Simulation summary

CaYAgSe3 [No. 11]; r2SCAN shifted to the HSE06 gap; theoretical onset above band gap 0.65 eV; onset of direct absorption at 10 per μm 3.20 eV; direct absorption at 589 nm 0.55 per μm; efficiency of an ideal solar cell 0.5 μm thick by direct absorption 13.3 %
KSnS3 [No. 2]; r2SCAN+rVV10 shifted to the HSE06 gap; theoretical onset above band gap 0.21 eV; onset of direct absorption at 10 per μm 3.23 eV; direct absorption at 589 nm 0.00 per μm; efficiency of an ideal solar cell 0.5 μm thick by direct absorption 10.3 %
Fr2GeTe3O12 [No. 166]; r2SCAN shifted to the HSE06 gap; theoretical onset above band gap 0.77 eV; onset of direct absorption at 10 per μm 4.36 eV; direct absorption at 589 nm 0.00 per μm; efficiency of an ideal solar cell 0.5 μm thick by direct absorption 3.5 %
AgMgPt2O6 [No. 65]; r2SCAN shifted to the HSE06 gap; theoretical onset above band gap 0.12 eV; onset of direct absorption at 10 per μm 1.93 eV; direct absorption at 589 nm 1.1 per μm; efficiency of an ideal solar cell 0.5 μm thick by direct absorption 20.8 %
Ag2CuAuF6 [No. 2]; r2SCAN shifted to the HSE06 gap; theoretical onset above band gap 0.06 eV; onset of direct absorption at 10 per μm 2.64 eV; direct absorption at 589 nm 0.00 per μm; efficiency of an ideal solar cell 0.5 μm thick by direct absorption 9.9 %
Na3Nd3ZrSe8 [No. 166]; r2SCAN+rVV10 shifted to the HSE06 gap (remark: 4f levels left out); theoretical onset above band gap 0.29 eV; onset of direct absorption at 10 per μm 2.97 eV; direct absorption at 589 nm 0.00 per μm; efficiency of an ideal solar cell 0.5 μm thick by direct absorption 13.0 %
Nd3NiGaSe7 [No. 173]; r2SCAN shifted to the HSE06 gap (remark: 4f levels left out); theoretical onset above band gap 0.12 eV; onset of direct absorption at 10 per μm 2.48 eV; direct absorption at 589 nm 0.00 per μm; efficiency of an ideal solar cell 0.5 μm thick by direct absorption 13.8 %
GaCrV3Se8 [No. 160]; r2SCAN shifted to the HSE06 gap; theoretical onset above band gap 0.03 eV; onset of direct absorption at 10 per μm 0.98 eV; direct absorption at 589 nm 45 per μm; efficiency of an ideal solar cell 0.5 μm thick by direct absorption 17.5 %
CsAg5Cl8 [No. 2]; r2SCAN+rVV10 shifted to the HSE06 gap; theoretical onset above band gap 0.18 eV; onset of direct absorption at 10 per μm 0.51 eV; efficiency of an ideal solar cell 0.5 μm thick by direct absorption 5.8 %
LaPS4 [No. 11]; r2SCAN+rVV10 shifted to the HSE06 gap; theoretical onset above band gap 0.69 eV; onset of direct absorption at 10 per μm 3.81 eV; direct absorption at 589 nm 0.00 per μm; efficiency of an ideal solar cell 0.5 μm thick by direct absorption 5.1 %
Rb2CoNpO6 [No. 139]; r2SCAN+U shifted to the HSE06 gap; theoretical onset above band gap 0.62 eV; onset of direct absorption at 10 per μm 2.79 eV; direct absorption at 589 nm 0.00 per μm; efficiency of an ideal solar cell 0.5 μm thick by direct absorption 6.7 %
Ag3Sc3HfTe8 [No. 166]; r2SCAN+rVV10 shifted to the HSE06 gap; theoretical onset above band gap 0.42 eV; onset of direct absorption at 10 per μm 1.85 eV; direct absorption at 589 nm 27 per μm; efficiency of an ideal solar cell 0.5 μm thick by direct absorption 16.2 %
BaSrPBr [No. 160]; r2SCAN+rVV10 shifted to the HSE06 gap; theoretical onset above band gap 0.04 eV; onset of direct absorption at 10 per μm 2.62 eV; direct absorption at 589 nm 0.67 per μm; efficiency of an ideal solar cell 0.5 μm thick by direct absorption 19.6 %
Na2Ga2SeS2 [No. 12]; r2SCAN shifted to the HSE06 gap; theoretical onset above band gap 0.09 eV; onset of direct absorption at 10 per μm 3.64 eV; direct absorption at 589 nm 0.00 per μm; efficiency of an ideal solar cell 0.5 μm thick by direct absorption 8.1 %
Ba2CuMo2F14 [No. 15]; r2SCAN+U shifted to the HSE06 gap; theoretical onset above band gap 0.14 eV; onset of direct absorption at 10 per μm 2.83 eV; direct absorption at 589 nm 0.00 per μm; efficiency of an ideal solar cell 0.5 μm thick by direct absorption 7.2 %
Ca2EuSbBr3 [No. 123]; r2SCAN+rVV10 shifted to the HSE06 gap; theoretical onset above band gap 0.01 eV; onset of direct absorption at 10 per μm 1.93 eV; direct absorption at 589 nm 8.6 per μm; efficiency of an ideal solar cell 0.5 μm thick by direct absorption 29.5 %
Fr4HgP2 [No. 166]; r2SCAN+rVV10 shifted to the HSE06 gap; theoretical onset above band gap 1.09 eV; onset of direct absorption at 10 per μm 2.33 eV; direct absorption at 589 nm 3.2 per μm; efficiency of an ideal solar cell 0.5 μm thick by direct absorption 9.6 %
C16H13BrOS [No. 9]; r2SCAN+rVV10 shifted to the HSE06 gap; theoretical onset above band gap 0.22 eV; onset of direct absorption at 10 per μm 2.89 eV; direct absorption at 589 nm 0.00 per μm; efficiency of an ideal solar cell 0.5 μm thick by direct absorption 8.2 %
Cs2CeSe2I2 [No. 139]; r2SCAN+rVV10 shifted to the HSE06 gap; theoretical onset above band gap 0.15 eV; onset of direct absorption at 10 per μm 2.10 eV; direct absorption at 589 nm 10 per μm; efficiency of an ideal solar cell 0.5 μm thick by direct absorption 27.1 %
CuScS2 [No. 10]; r2SCAN shifted to the HSE06 gap; theoretical onset above band gap 0.58 eV; onset of direct absorption at 10 per μm 2.57 eV; direct absorption at 589 nm 0.00 per μm; efficiency of an ideal solar cell 0.5 μm thick by direct absorption 12.3 %
RbLiOsBr6 [No. 149]; r2SCAN+rVV10 shifted to the HSE06 gap; theoretical onset above band gap 0.04 eV; onset of direct absorption at 10 per μm 1.47 eV; direct absorption at 589 nm 0.12 per μm; efficiency of an ideal solar cell 0.5 μm thick by direct absorption 18.8 %
Cu3PSe4 [Pmn21]; r2SCAN shifted to the HSE06 gap; theoretical onset above band gap 0.07 eV; onset of direct absorption at 10 per μm 1.71 eV; direct absorption at 589 nm 13 per μm; efficiency of an ideal solar cell 0.5 μm thick by direct absorption 30.5 %
C9H10N4O2S [P-1]; r2SCAN+rVV10 shifted to the HSE06 gap; theoretical onset above band gap 0.03 eV; onset of direct absorption at 10 per μm 2.32 eV; direct absorption at 589 nm 0.00 per μm; efficiency of an ideal solar cell 0.5 μm thick by direct absorption 19.7 %
Cu2NiTi3(PO4)6 [No. 1]; r2SCAN+U shifted to the HSE06 gap; theoretical onset above band gap 0.28 eV; onset of direct absorption at 10 per μm 4.99 eV; direct absorption at 589 nm 0.00 per μm; efficiency of an ideal solar cell 0.5 μm thick by direct absorption 6.7 %
Am2Zr7O16 [No. 148]; r2SCAN shifted to the HSE06 gap; theoretical onset above band gap 0.18 eV; onset of direct absorption at 10 per μm 1.51 eV; direct absorption at 589 nm 18 per μm; efficiency of an ideal solar cell 0.5 μm thick by direct absorption 29.1 %
Na4Ag2BiAs [Amm2]; r2SCAN shifted to the HSE06 gap; theoretical onset above band gap 0.37 eV; onset of direct absorption at 10 per μm 1.56 eV; direct absorption at 589 nm 33 per μm; efficiency of an ideal solar cell 0.5 μm thick by direct absorption 25.2 %
Na2Pb3NpS6 [No. 12]; r2SCAN+rVV10 shifted to the HSE06 gap; theoretical onset above band gap 0.21 eV; onset of direct absorption at 10 per μm 3.12 eV; direct absorption at 589 nm 0.00 per μm; efficiency of an ideal solar cell 0.5 μm thick by direct absorption 14.7 %
C13H10BrClN2PdS [P-1]; r2SCAN+rVV10 shifted to the HSE06 gap; theoretical onset above band gap 0.02 eV; onset of direct absorption at 10 per μm 2.54 eV; direct absorption at 589 nm 0.00 per μm; efficiency of an ideal solar cell 0.5 μm thick by direct absorption 15.5 %
Li3Sc3ZrS8 [No. 166]; r2SCAN shifted to the HSE06 gap; theoretical onset above band gap 0.30 eV; onset of direct absorption at 10 per μm 3.24 eV; direct absorption at 589 nm 0.00 per μm; efficiency of an ideal solar cell 0.5 μm thick by direct absorption 11.6 %
Y4AgBiS8 [No. 160]; r2SCAN shifted to the HSE06 gap + spin-orbit coupling; theoretical onset above band gap 0.05 eV; onset of direct absorption at 10 per μm 3.00 eV; direct absorption at 589 nm 0.00 per μm; efficiency of an ideal solar cell 0.5 μm thick by direct absorption 9.4 %
RhSbSe [No. 29]; r2SCAN shifted to the HSE06 gap; theoretical onset above band gap 0.41 eV; onset of direct absorption at 10 per μm 1.74 eV; direct absorption at 589 nm 24 per μm; efficiency of an ideal solar cell 0.5 μm thick by direct absorption 21.7 %
Tl2CrNpO8 [No. 65]; r2SCAN shifted to the HSE06 gap; theoretical onset above band gap 0.56 eV; onset of direct absorption at 10 per μm 3.52 eV; direct absorption at 589 nm 0.00 per μm; efficiency of an ideal solar cell 0.5 μm thick by direct absorption 5.5 %